DFT results

[r2SCAN] La2Pt2In in Cmmm: energy above hull = 36 meV/atom, cohesive energy = 5.46 eV/atom, states at Fermi level = 0.60 per eV per atom, unenhanced Sommerfeld coefficient = 7.10 mJ/(mol K²), density = 10.18 g/cm³, formation energy with spin-orbit coupling = -1.103 eV/atom
[r2SCAN] Sc8C4O in R-3m: energy above hull = 24 meV/atom, cohesive energy = 6.08 eV/atom, states at Fermi level = 0.30 per eV per atom, unenhanced Sommerfeld coefficient = 9.2 mJ/(mol K²), density = 3.45 g/cm³
[r2SCAN] Ag3Au12Zn in P4/mmm: energy above hull = 6 meV/atom, cohesive energy = 3.27 eV/atom, states at Fermi level = 0.27 per eV per atom, unenhanced Sommerfeld coefficient = 10.2 mJ/(mol K²), density = 16.58 g/cm³, formation energy with spin-orbit coupling = -0.077 eV/atom
[r2SCAN] Y6GeAs2Se3 in C2/m: energy above hull = 6 meV/atom, cohesive energy = 5.37 eV/atom, states at Fermi level = 0.28 per eV per atom, unenhanced Sommerfeld coefficient = 7.9 mJ/(mol K²), density = 5.59 g/cm³
[r2SCAN+U] Ac3Cu2CoO9 in P-3m1: energy above hull = 19 meV/atom, states at Fermi level = 0.05 per eV per atom, unenhanced Sommerfeld coefficient = 2.0 mJ/(mol K²), density = 9.32 g/cm³, formation energy with spin-orbit coupling = -2.403 eV/atom
[r2SCAN] Hf4Co3Ru in I4/mmm: energy above hull = 21 meV/atom, cohesive energy = 6.24 eV/atom, states at Fermi level = 0.43 per eV per atom, unenhanced Sommerfeld coefficient = 8.16 mJ/(mol K²), density = 12.71 g/cm³, formation energy with spin-orbit coupling = -0.515 eV/atom
[r2SCAN+U] BiPtCr2O8 in Cmmm: energy above hull = 75 meV/atom, states at Fermi level = 0.13 per eV per atom, unenhanced Sommerfeld coefficient = 3.8 mJ/(mol K²), density = 7.99 g/cm³, formation energy with spin-orbit coupling = -1.453 eV/atom
[r2SCAN] SrAgSi3 in I4mm: energy above hull = 137 meV/atom, cohesive energy = 3.92 eV/atom, states at Fermi level = 0.23 per eV per atom, unenhanced Sommerfeld coefficient = 2.65 mJ/(mol K²), density = 4.70 g/cm³
[r2SCAN+rVV10] ordered SnSe0.8S0.2 in C2/m: energy above hull = 54 meV/atom, cohesive energy = 3.55 eV/atom, states at Fermi level = 0.007 per eV per atom, unenhanced Sommerfeld coefficient = 0.034 mJ/(mol K²), density = 5.95 g/cm³, formation energy with spin-orbit coupling = -0.422 eV/atom
[r2SCAN] SrAg2Ga2 in P4/nmm: energy above hull = 52 meV/atom, cohesive energy = 2.95 eV/atom, states at Fermi level = 0.46 per eV per atom, unenhanced Sommerfeld coefficient = 5.45 mJ/(mol K²), density = 6.73 g/cm³
[r2SCAN] LaCr2B6 in Immm: energy above hull = 28 meV/atom, cohesive energy = 5.85 eV/atom, states at Fermi level = 0.32 per eV per atom, unenhanced Sommerfeld coefficient = 6.84 mJ/(mol K²), density = 5.85 g/cm³
[r2SCAN] Ta2V3Si in R-3m: energy above hull = 43 meV/atom, cohesive energy = 6.13 eV/atom, states at Fermi level = 0.85 per eV per atom, unenhanced Sommerfeld coefficient = 12.00 mJ/(mol K²), density = 10.28 g/cm³, formation energy with spin-orbit coupling = -0.369 eV/atom
[r2SCAN] NbPd12In3 in P4/mmm: energy above hull = 7 meV/atom, cohesive energy = 4.43 eV/atom, states at Fermi level = 0.35 per eV per atom, unenhanced Sommerfeld coefficient = 13.4 mJ/(mol K²), density = 11.26 g/cm³
[r2SCAN] Y3Ir3Si in C2/m: energy above hull = 50 meV/atom, cohesive energy = 6.44 eV/atom, states at Fermi level = 0.44 per eV per atom, unenhanced Sommerfeld coefficient = 7.28 mJ/(mol K²), density = 10.17 g/cm³, formation energy with spin-orbit coupling = -0.935 eV/atom
[r2SCAN] BaPd3Si in Imma: energy above hull = 13 meV/atom, cohesive energy = 4.51 eV/atom, states at Fermi level = 0.42 per eV per atom, unenhanced Sommerfeld coefficient = 5.00 mJ/(mol K²), density = 7.68 g/cm³
[r2SCAN] Nb3V2Ru in Cmmm: energy above hull = 58 meV/atom, cohesive energy = 5.99 eV/atom, states at Fermi level = 0.87 per eV per atom, unenhanced Sommerfeld coefficient = 12.30 mJ/(mol K²), density = 8.50 g/cm³
[r2SCAN] WMn5 in F-43m: energy above hull = 147 meV/atom, cohesive energy = 3.87 eV/atom, states at Fermi level = 0.69 per eV per atom, unenhanced Sommerfeld coefficient = 9.72 mJ/(mol K²), density = 9.92 g/cm³, formation energy with spin-orbit coupling = 0.152 eV/atom
[r2SCAN+rVV10] Sr3ZnO in Pm-3m: energy above hull = 70 meV/atom, cohesive energy = 3.29 eV/atom, states at Fermi level = 0.75 per eV per atom, unenhanced Sommerfeld coefficient = 8.85 mJ/(mol K²), density = 4.23 g/cm³
[r2SCAN] Sc2MnRh9 in P4/mmm: energy above hull = 13 meV/atom, cohesive energy = 5.52 eV/atom, states at Fermi level = 0.78 per eV per atom, unenhanced Sommerfeld coefficient = 22.1 mJ/(mol K²), density = 10.26 g/cm³
[r2SCAN] La4Zn3Al in R-3m: energy above hull = 24 meV/atom, cohesive energy = 3.31 eV/atom, states at Fermi level = 1.06 per eV per atom, unenhanced Sommerfeld coefficient = 20.00 mJ/(mol K²), density = 6.03 g/cm³
[r2SCAN] ordered CaAu2Ga0.5Al1.5 in P-4m2: energy above hull = 13 meV/atom, cohesive energy = 3.81 eV/atom, states at Fermi level = 0.38 per eV per atom, unenhanced Sommerfeld coefficient = 4.50 mJ/(mol K²), density = 8.40 g/cm³, formation energy with spin-orbit coupling = -0.691 eV/atom
[r2SCAN] Nb2FeSi3 in P63/mmc: energy above hull = 27 meV/atom, cohesive energy = 5.79 eV/atom, states at Fermi level = 0.34 per eV per atom, unenhanced Sommerfeld coefficient = 4.74 mJ/(mol K²), density = 6.87 g/cm³
[r2SCAN] Mg2Ir3PtSi4 in P-4m2: energy above hull = 67 meV/atom, cohesive energy = 5.62 eV/atom, states at Fermi level = 0.34 per eV per atom, unenhanced Sommerfeld coefficient = 8.1 mJ/(mol K²), density = 9.80 g/cm³, formation energy with spin-orbit coupling = -0.689 eV/atom
[r2SCAN] Sr2Ir2GaSn3 in Cm: energy above hull = 27 meV/atom, cohesive energy = 4.41 eV/atom, states at Fermi level = 0.47 per eV per atom, unenhanced Sommerfeld coefficient = 8.80 mJ/(mol K²), density = 8.65 g/cm³, formation energy with spin-orbit coupling = -0.597 eV/atom